| compound | symmetry | system | method | result |
|---|---|---|---|---|
| beta-PtO2 | Pnnm | at 300 K | r2SCAN | a-axis phonon thermal conductivity κph 93 W/(m K); κL along b 88 W/(m K); LTC along the c-axis 190 W/(m K) |
| NaLi2YBi2 | P-3m1 | - | r2SCAN | hole effective mass mh* in the (001) plane 0.69 m0; hole effective mass along c 0.072 m0 |
| C4H4N6S5 | P21/c | - | rVV10 | direction-averaged hole mass mh (harmonic mean) 1.787 m0; shear modulus (VRH average) 14.12 GPa; Young's modulus (Voigt–Reuss–Hill average) 35.19 GPa; VRH Poisson's ratio 0.246 |
| ZnBeTe2 | Cm | - | r2SCAN+rVV10 shifted to the HSE06 gap | calculated optical absorption onset relative to Eg 0.53 eV; direct absorption onset at α = 10 μm⁻¹ 3.86 eV; α at 589 nm (direct transitions only) 0.00 per μm; ideal solar conversion efficiency of a 0.5 micron thick PV cell without phonon-assisted absorption 3.4 % |